Calculated properties

- WMoB (space group Fmmm): DFT-r2SCAN total magnetic moment per atom 0.00 μ_B/atom
- zinc monoxide (space group P63mc): DFT-r2SCAN ε_inf 4.47, lattice contribution to the permittivity ε_latt 4.74, real part of the refractive index 2.11, birefringence 0.004, reflectance R (hν < Eg) 0.128, electronic polarizability volume 3.02 Å³ per formula unit [experiment: ZnO (hexagonal, P63mc): size of the birefringence 0.016 (at 589 nm); ZnO (wurtzite, P63mc): electronic permittivity 3.7 (298 K); ZnO (zincite, P63mc): refractive index 2.004 (at 589 nm, single value)]
- La2PtGe (space group Amm2), spin-orbit: if heavy: Eliashberg theory (on r²SCAN's linear response, with PBEsol's spin-orbit correction) r2SCAN-based isotropic Migdal–Eliashberg critical temperature corrected for spin-orbit interaction where applicable 0.0 K, anisotropic Eliashberg Tc (r2SCAN, with any spin-orbit correction) 0.0 K, r2SCAN electron-phonon coupling constant λ including any spin-orbit correction 0.30, Allen-Dynes logarithmic average frequency ωln (r2SCAN, any SOC correction included) 9.4 meV, linear specific heat coefficient γel (r2SCAN, incl. any SOC correction) 4.62 mJ/(mol K²), twice the first moment of the Eliashberg function α²F(ω) 40.8 meV²
- Y2NbRu3 (space group Cmmm): DFT-r2SCAN Vzz at the Nb nucleus 0.51 ×10²¹ V/m², EFG asymmetry parameter η at the Nb site 0.13, size of the Nb NMR quadrupolar coupling CQ 3.96 MHz, position of the highest-frequency peak in the niobium NQR spectrum 0.659 MHz
- Au2AgGa (space group P4/mmm): DFT-r2SCAN volume 17.1 Å3/atom
- Nb5Si (space group Cmmm): DFT-PBEsol calculated bandgap energy 0.00 eV
- Pbcn Mo2C(010) on Fd-3m YNi2(110): r²SCAN+rVV10 ideal work of separation (W_sep) 4.27 J m-2, minimum distance across the interface d_min 1.85 Å, junction contact potential 0.15 eV
- Y6PtP2S3 (space group C2/m): DFT-r2SCAN plasma frequency ωp 2.64 eV, rms Fermi velocity ⟨v_F²⟩^(1/2) 3.54 ×10⁵ m/s, electrical resistivity times electron MFP 27.6 ×10⁻¹⁶ Ω m², lowest Drude plasma frequency 1.99 eV, maximum Drude plasma frequency 3.11 eV, ρ0λ along the best axis 22.2 ×10⁻¹⁶ Ω m²
- orthorhombic barium metatitanate, N replacing O (N_{O}), site 4e at 0.5 0.24 0.27, in the growth that favours it most: r²SCAN with HSE06 band edges (remark: By its imaginary polar vibration the perfect crystal would distort at 0 K, and these numbers are for the undistorted form) charge-state 0 formation energy (EF at the VB maximum) 2.09 eV, charge-state -1 formation energy (EF at the VB maximum) 3.69 eV
- TbFe2Al10 (space group Cmcm): DFT-r2SCAN non-4f contribution to the total magnetic moment 0.00 μB per formula unit
- FrMgSbTe3 (space group P21/m): r²SCAN+rVV10 occupied Te 5p band center relative to the valence band maximum -1.79 eV
- Sr2SnSe5 (space group P21212): r²SCAN+rVV10 shifted to the HSE06 gap calculated absorption onset energy minus bandgap 0.22 eV, direct absorption edge (α = 10 μm⁻¹) 2.29 eV, direct absorption coefficient at 589 nm 4.3 per μm, theoretical maximum power conversion efficiency of a 0.5 μm thick solar cell from direct absorption 20.6 %
- Ag2BiSbSe4 (space group I-4m2): DFT-r2SCAN resistivity × MFP, worst axis 563 ×10⁻¹⁶ Ω m²
- Pt3Ag2Cu (space group P-3m1), +2% uniaxial strain along [11-20]: r²SCAN+SOC calculated bandgap energy 0.00 eV
- ScTi4N5 (space group C2/m): DFT-r2SCAN theoretical density 5.19 g/cc, energy relative to competing phases 6 meV atom⁻¹, cohesive energy per atom 6.66 eV/atom, N(EF) 0.35 per eV per atom
- SrCa2Ga2 (space group I4/mmm): DFT-r2SCAN volume 31.1 Å3/atom
- CuCr3(PO4)4 (space group Pm), at 300 K: r²SCAN+U lattice component of thermal conductivity (κl) 11 W/m-K, kL (no isotope scattering) 12 W/m-K, lattice contribution to the thermal conductivity with 100 nm grains 6.3 W/m-K, lattice component of thermal diffusivity 4.6 mm²/s, CV 2.50 MJ/(m³ K), specific-heat-weighted anharmonic phonon linewidth in percent of frequency 1.0
- LiRh2O4 spinel, (311) face: DFT-r2SCAN surface energy 1.53 J m-2
- Sr6Cr9O2S22 (space group R-3), at 600 K: DFT-r2SCAN (remark: metallic, and in good metals electrons carry most of the heat; the lattice part leaves out scattering by electrons, so may be too high) lattice component of thermal conductivity (κl) 0.67 W/m-K, kL (no isotope scattering) 0.67 W/m-K, lattice contribution to the thermal conductivity with 100 nm grains 0.63 W/m-K, lattice component of thermal diffusivity 0.35 mm²/s, CV 1.94 MJ/(m³ K), specific-heat-weighted anharmonic phonon linewidth in percent of frequency 6.2
- Ca2NiTeO6 (space group P21/c), at 600 K: r²SCAN+U median mean free path Λ of thermal energy carriers 14 nm, median group velocity vg of the heat carriers 3.5 km/s, median lifetime of the phonons responsible for heat conduction 3.3 ps
- Sc4MgIn3 (space group Pmma): DFT-r2SCAN total magnetic moment per atom 0.00 μ_B/atom
- Ca2CoO4 (space group Immm): r²SCAN+U total magnetic moment per atom 0.00 μ_B/atom
- Pnma GdAlO3(001) on Fd-3m Si(110): r²SCAN+rVV10 with HSE06 band edges (remark: 4f levels left out) valence band offset of GdAlO3 with respect to Si -4.33 eV, conduction band offset of GdAlO3 with respect to Si 1.39 eV [experiment: the interface of Si with GdAlO3 (hexagonal): conduction band offset 2.1 eV (GdAlO3's edge is the higher, film, internal photoemission)]
- CaP2 (space group P21/c): DFT-r2SCAN Fröhlich polaron coupling constant for holes 1.06, Eb (hole polaron) 28 meV, hole polaron effective mass 0.90 m₀, mean energy of the longitudinal polar phonons 26 meV